DFT results

CuZr2 (space group C2/m, monoclinic), pressurized to 5 GPa by DFT (r2SCAN) -> lowest optical phonon at the zone centre (negative if imaginary) 99.47 cm⁻¹
Ba2CuO3 (space group Immm) by optB88-vdW -> lowest optical phonon at the zone centre (negative if imaginary) 91.35 cm⁻¹
HZnOF (space group Pnma, orthorhombic), shear strain of +4.5% between the [100] and [010] directions by DFT (r2SCAN) -> lowest optical phonon at the zone centre (negative if imaginary) 69.35 cm⁻¹
PbSnS2 (space group Amm2, orthorhombic) by DFT-LDA -> lowest optical phonon at the zone centre (negative if imaginary) -76.85 cm⁻¹
Au4In3Sb3 (space group P3m1, trigonal) by DFT (PBEsol) -> lowest optical phonon at the zone centre (negative if imaginary) 26.26 cm⁻¹
MgNi2In (space group P4/mmm, tetragonal) by DFT (PBEsol) -> lowest optical phonon at the zone centre (negative if imaginary) 91.97 cm⁻¹, resistivity from phonons at 300 K (in the basal plane) 8.005 μΩ cm, resistivity from phonons at 300 K (along c) 6.694 μΩ cm, electron-phonon coupling constant λ 0.240, electrons' mean free path at 300 K 13.42 nm
InB4P5 (space group R3m, rhombohedral) by DFT (PBEsol) -> lowest optical phonon at the zone centre (negative if imaginary) 31.20 cm⁻¹
Mg2OS (space group Pmmn, orthorhombic), pressurized to 2 GPa by DFT (r2SCAN) -> lowest optical phonon at the zone centre (negative if imaginary) 125.0 cm⁻¹, mean lattice thermal conductivity at 300 K 10.50 W/(m K), mean lattice thermal conductivity at 300 K with a single isotope of each element 10.88 W/(m K)
BaOsO3 (space group Pm-3m, cubic), pressurized to 16 GPa by hybrid DFT (HSE06) -> lowest optical phonon at the zone centre (negative if imaginary) 145.0 cm⁻¹
FeSi2 (space group P4/mmm) by DFT (PBEsol) -> lowest optical phonon at the zone centre (negative if imaginary) 229.7 cm⁻¹
Pt3Au2 (space group P-3m1) by hybrid DFT (HSE06) -> lowest optical phonon at the zone centre (negative if imaginary) 24.68 cm⁻¹
chalcopyrite-type zinc germanium phosphide, -1.5% isotropic strain within the (001) plane by DFT (r2SCAN) -> lowest optical phonon at the zone centre (negative if imaginary) 100.9 cm⁻¹, mean electronic relative permittivity 10.55, long-wavelength refractive index (mean over directions) 3.248 [experimental value: unstrained ZnGeP2 (I-42d): refractive index = 3.14 (at 2300 nm); unstrained ZnGeP2 (chalcopyrite, I-42d): electronic permittivity = 10.07]
Hf2RhCu3 (space group P4mm, tetragonal), pressurized to 16 GPa by PET-OMat-S (machine-learned potential) -> lowest optical phonon at the zone centre (negative if imaginary) 85.89 cm⁻¹
La2RuC (space group Immm, orthorhombic) by MACE-MPA-0 (machine-learned potential) -> lowest optical phonon at the zone centre (negative if imaginary) 33.23 cm⁻¹
TaNbMoP3 (space group R3) by PET-MAD-S 1.6 (machine-learned potential) -> lowest optical phonon at the zone centre (negative if imaginary) 154.3 cm⁻¹
Ru3NiAl6 (space group Amm2, orthorhombic) by PET-OMat-S (machine-learned potential) -> lowest optical phonon at the zone centre (negative if imaginary) 122.1 cm⁻¹
Mo2TiTe6 (space group R-3, rhombohedral), in the unit cell of Hf2TiTe6 by r²SCAN+rVV10 -> lowest optical phonon at the zone centre (negative if imaginary) -52.07 cm⁻¹
BiInO3 (bismuth indate) (space group Pna2_1, orthorhombic), -1.2% isotropic strain within the (001) plane by DFT (r2SCAN) -> lowest optical phonon at the zone centre (negative if imaginary) 64.06 cm⁻¹, mean electronic relative permittivity 5.391, long-wavelength refractive index (mean over directions) 2.322
Pd5Sn7 (space group I4mm), -1.5% uniaxial strain along [100] by PET-OMat-S (machine-learned potential) -> lowest optical phonon at the zone centre (negative if imaginary) 51.81 cm⁻¹
Cd2SiO4 (cadmium orthosilicate) (space group I4/mmm, tetragonal), in the unit cell of Sr2SiO4 by hybrid DFT (HSE06) -> lowest optical phonon at the zone centre (negative if imaginary) -65.29 cm⁻¹
Ca2PbBr6 (space group C2/m, monoclinic), +2.4% biaxial strain parallel to (001), zero out-of-plane strain by r²SCAN+D3(BJ) -> lowest optical phonon at the zone centre (negative if imaginary) 14.32 cm⁻¹
ordered Zr0.25Ti0.75Si (space group Cm, monoclinic) by MACE-MPA-0 (machine-learned potential) -> lowest optical phonon at the zone centre (negative if imaginary) 124.8 cm⁻¹
Cr7Sn (space group I4/mmm, tetragonal) by DFT (r2SCAN) (remark: doubtful) -> lowest optical phonon at the zone centre (negative if imaginary) 147.2 cm⁻¹
CdSiN2 (space group I-42d, tetragonal) by DFT (r2SCAN) -> lowest optical phonon at the zone centre (negative if imaginary) 126.5 cm⁻¹, mean lattice thermal conductivity at 300 K 24.95 W/(m K), lattice thermal conductivity across the c axis at 300 K 25.58 W/(m K), lattice thermal conductivity along the c axis at 300 K 23.69 W/(m K), mean lattice thermal conductivity at 300 K with a single isotope of each element 26.42 W/(m K)